Calculations on Zr5Pb3Sn [No. 193] with r²SCAN yield an electrons per atom (filled shells, Zr 4d) of 3.1, a band centre from the Fermi level (filled shells, Zr 4d) of -1.62 eV, an electrons per atom (filled shells, Pb 6s) of 1.5, a band centre from the Fermi level (filled shells, Pb 6s) of -9.11 eV, an electrons per atom (filled shells, Pb 6p) of 2.9 and a band centre from the Fermi level (filled shells, Pb 6p) of -2.56 eV.